DFT results

With r2SCAN, we obtain for Hg4S2SeTe in #8 a unit cell volume of 465.0 Å³, a number of formula units Z of 2 and a volume per atom of 29.07 Å³.
Calculations on BaPdCl6 in R-3 with r2SCAN yield a unit cell volume (hexagonal axes, 24 atoms) of 603.6 Å³ and a volume per atom of 25.15 Å³.
Calculations on Ca2RuBiO6 in #12 with LDA (remark: doubtful) yield a unit cell volume (Z = 2) of 258.6 Å³.
Calculations on Li2NbSe2 in #115 with PBEsol yield a unit cell volume of 102.5 Å³ and a number of atoms in the cell of 5.
Calculations on HfZrCSe in R3m with SevenNet-0 (machine-learned potential) yield a unit cell volume (hexagonal axes, Z = 3) of 196.6 Å³ and a volume per atom of 16.39 Å³.
Calculations on Hf3SnO8 in #12 with HSE06 yield a unit cell volume (24 atoms) of 299.0 Å³.
With r2SCAN, we obtain for TlHfS2Cl in #11 a unit cell volume of 266.4 Å³, a number of formula units Z of 2 and a volume per atom of 26.64 Å³.
Calculations on Co2NbSi2 in #139 with HSE12s yield a unit cell volume of 122.5 Å³ and a number of formula units Z of 2.
With r2SCAN, we obtain for V2Os3Si in #164 a unit cell volume of 79.26 Å³, a number of atoms in the cell of 6 and a volume per atom of 13.21 Å³.
Calculations on ZnSbBO5 in C2/c with r2SCAN yield a unit cell volume (32 atoms) of 327.7 Å³.
Calculations on Sn3O2 in #5 with r2SCAN+rVV10 yield a unit cell volume (160 atoms) of 3437 Å³.
Calculations on ZrRuAl in #63 with MACE-MPA-0 (machine-learned potential) yield a unit cell volume (12 atoms) of 207.7 Å³.
Calculations on CuAuH2S2 in Cmme with r2SCAN+D4 yield a unit cell volume (24 atoms) of 395.0 Å³.
Calculations on V5GeB2 in #140 with r2SCAN+rVV10 yield a unit cell volume of 360.3 Å³ and a number of formula units Z of 4.
With r2SCAN, we obtain for Fe4Ni3PdB8 in #8 a unit cell volume of 257.5 Å³, a number of atoms in the cell of 32 and a volume per atom of 8.046 Å³.
With vdW-DF, we obtain for CuAl2-type Ta2Ni a unit cell volume (Z = 4) of 193.7 Å³ and a volume per atom of 16.14 Å³.
With r2SCAN, we obtain for YO in Fm-3m a unit cell volume of 110.3 Å³ and a number of formula units Z of 4.
Calculations on CdZnSeTe in R3m with WC yield a unit cell volume (hexagonal axes) of 335.2 Å³ and a number of atoms in the cell of 12.
With MACE-MPA-0 (machine-learned potential), we obtain for C-type lanthanum(III) oxide a unit cell volume (Z = 16) of 1481 Å³.
With r2SCAN+U, we obtain for corundum-type V2O3 in R-3c a unit cell volume (hexagonal axes) of 304.2 Å³, a number of atoms in the cell of 30 and a volume per atom of 10.14 Å³.
With PBE+D3(BJ), we obtain for 1T-titanium(IV) telluride a unit cell volume (3 atoms) of 75.37 Å³.
With PBE, we obtain for Li2AgSn in #225 a unit cell volume of 278.3 Å³ and a number of atoms in the cell of 16.
With r2SCAN, we obtain for CaPbSn2O6 in #123 a unit cell volume (Z = 1) of 133.0 Å³.
Calculations on YTh3 in #166 with r2SCAN yield a unit cell volume (hexagonal axes) of 387.8 Å³ and a number of formula units Z of 3.
Calculations on ZnHgBa4Cu2O8 in #139 with PBEsol yield a unit cell volume of 557.4 Å³ and a number of atoms in the cell of 32.
Calculations on Li2Mg2Hf3N6 in #156 with r2SCAN yield a unit cell volume of 149.9 Å³ and a number of atoms in the cell of 13.
Calculations on Heusler TiNi2Al with PBE yield a unit cell volume of 205.4 Å³ and a number of atoms in the cell of 16.
Calculations on Zr63Cu in #229 with r2SCAN yield a unit cell volume (128 atoms) of 2947 Å³.
Calculations on CoFe3 in #123 with PET-OMat-S (machine-learned potential) yield a unit cell volume (Z = 1) of 45.99 Å³.
With PBE+D3(BJ), we obtain for HfZrBr4Cl4 in #3 a unit cell volume of 300.5 Å³ and a number of formula units Z of 1.
With r2SCAN+rVV10, we obtain for SnPb2O4 in #1 a unit cell volume of 246.3 Å³, a number of formula units Z of 2 and a volume per atom of 17.59 Å³.
Calculations on In6PSb4As in C2 with PET-MAD-S 1.6 (machine-learned potential) yield a unit cell volume of 769.5 Å³ and a number of formula units Z of 2.